We ran r2SCAN meta-GGA on orthorhombic Sr2Pd4In5 (Fmmm) and found that its 4d-projected local density of states at the Fermi level per eV per strontium atom is 0.52, its 4d-projected local density of states at the Fermi level per eV per palladium atom is 0.23, its 5s-projected local density of states at the Fermi level per eV per indium atom is 0.054 and its 5p-projected local density of states at the Fermi level per eV per indium atom is 0.62.